Simulation summary

r²SCAN run on Ti5B6 (Cmmm) finished: vib. entropy (50 K) = 1 J/(mol K), vib. entropy (100 K) = 14 J/(mol K), vib. entropy (200 K) = 72 J/(mol K), vib. entropy (298 K) = 134 J/(mol K), vib. entropy (600 K) = 287 J/(mol K), vib. entropy (1000 K) = 418 J/(mol K)
PBEsol+DMFT run on NbCoCu4 (F-43m) finished: electronic specific heat coefficient = 4.926 mJ/(mol K²)
r²SCAN run on ordered Sc0.25Ga0.5Al0.25N (P2/m) finished: lowest zone-center optical phonon frequency (negative if imaginary) = 116.6 1/cm, isotropically averaged linear thermal expansion coefficient (TEC) at room temperature = 9.912 ppm/°C, Grüneisen parameter at room temperature = 2.211, heat capacity at room temperature under constant pressure = 38.22 J/(mol K), S at 298.15 K = 33.10 J/(mol K)
r²SCAN run on ScNb2 (I4/mmm) finished: convex hull distance ΔE_hull = 113 meV/atom, cohesive energy (E_coh) = 5.52 eV/atom, Fermi-level density of states = 1.03 per eV per atom, bare linear specific-heat coefficient γb = 7.32 mJ/(mol K²), theoretical density = 6.35 g/cm^3
r²SCAN run on YPdGa2 (Cmcm) finished: vib. entropy (50 K) = 15.2 J/(mol K), vib. entropy (100 K) = 52.4 J/(mol K), vib. entropy (200 K) = 110.0 J/(mol K), vib. entropy (298 K) = 147.2 J/(mol K), vib. entropy (600 K) = 215.6 J/(mol K), vib. entropy (1000 K) = 266.4 J/(mol K)
r²SCAN run on Sc3CuZn (Cmcm) finished: convex hull distance ΔE_hull = 43 meV/atom, cohesive energy (E_coh) = 3.73 eV/atom, Fermi-level density of states = 0.67 per eV per atom, bare linear specific-heat coefficient γb = 7.85 mJ/(mol K²), theoretical density = 4.56 g/cm^3
PBEsol with the coupling to phonons run on rock-salt VC (Fm-3m) finished: linear specific heat coefficient = 4.67 mJ/(mol K²); vs experiment: Sommerfeld coefficient 3.14 mJ/(mol K²) (nearly stoichiometric, composition closest to 1:1)
r²SCAN run on Sc6AgTe2 (P-62m) finished: convex hull distance ΔE_hull = 20 meV/atom, cohesive energy (E_coh) = 4.17 eV/atom, Fermi-level density of states = 0.90 per eV per atom, bare linear specific-heat coefficient γb = 19.17 mJ/(mol K²), theoretical density = 5.15 g/cm^3, energy of formation including the spin-orbit interaction = -0.657 eV/atom
r²SCAN run on BaCdAsF (P4/nmm) finished: CV,m at 50 K = 40.0 J/(mol K), CV,m at 100 K = 72.0 J/(mol K), CV,m at 200 K = 90.8 J/(mol K), CV,m at 298 K = 95.6 J/(mol K), CV,m at 600 K = 98.8 J/(mol K), CV,m at 1000 K = 99.2 J/(mol K)
r²SCAN run on Ni2RhTe2 (P2_1/m) finished: convex hull distance ΔE_hull = 110 meV/atom, cohesive energy (E_coh) = 4.04 eV/atom, Fermi-level density of states = 0.58 per eV per atom, bare linear specific-heat coefficient γb = 6.85 mJ/(mol K²), theoretical density = 8.59 g/cm^3, energy of formation including the spin-orbit interaction = -0.172 eV/atom
r²SCAN run on MgRh2Zn2 (P4/mbm) finished: convex hull distance ΔE_hull = 46 meV/atom, cohesive energy (E_coh) = 3.53 eV/atom, Fermi-level density of states = 0.30 per eV per atom, bare linear specific-heat coefficient γb = 3.50 mJ/(mol K²), theoretical density = 8.25 g/cm^3
r²SCAN run on Sr2Pd4InSn (P-3m1) finished: convex hull distance ΔE_hull = 21 meV/atom, cohesive energy (E_coh) = 3.92 eV/atom, Fermi-level density of states = 0.47 per eV per atom, bare linear specific-heat coefficient γb = 8.88 mJ/(mol K²), theoretical density = 7.24 g/cm^3, energy of formation including the spin-orbit interaction = -0.710 eV/atom